DFT results

With r2SCAN meta-GGA, we obtain for PuTc2Ge2C (space group P4/mmm) an interband ε_2 at 0.5 eV of 37, an interband ε_2 at 0.75 eV of 36, an interband ε_2 at 1 eV of 35, an interband ε_2 at 1.25 eV of 32, an interband ε_2 at 1.5 eV of 27 and an interband ε_2 at 2 eV of 21.

With r²SCAN+rVV10, we obtain for trigonal Bi4MgTe7 (space group P-3m1, no. 164) (at 300 K) a median mean free path of heat carriers of 23 nm, a median group velocity of heat-carrying phonons of 1.2 km s⁻¹ and a median relaxation time τ of the heat carriers of 17 ps.

Calculations on monoclinic Rb2Ni3F8 (space group C2/m, no. 12) with r²SCAN+U yield an energy above the convex hull of 57 meV/atom and a theoretical density of 4.02 g/cc.

Calculations on the (100) face of stannite Cu2HgSiTe4 (9.1 Å film) with r2SCAN meta-GGA (remark: doubtful: the gap is so narrow that the bands may be crossed or inverted) yield a calculated lowest direct bandgap of 0.230 eV.